tetragonal Ga2SbP [P-4m2, No. 115] was studied in r2SCAN+rVV10 and r2SCAN, where its strongest infrared line wavenumber equals 321 cm^-1, its absolute infrared intensity of the most intense band equals 609 km/mol, its total IR intensity equals 940 km/mol and its maximum polar-mode LO frequency ω_LO equals 345 cm^-1.
Within r2SCAN+U and HSE06, monoclinic Mn3OF5 [C2/m, No. 12] is found to have a strongest infrared line wavenumber of 293 cm^-1, an absolute infrared intensity of the most intense band of 487 km/mol, a total IR intensity of 2766 km/mol and a maximum polar-mode LO frequency ω_LO of 627 cm^-1.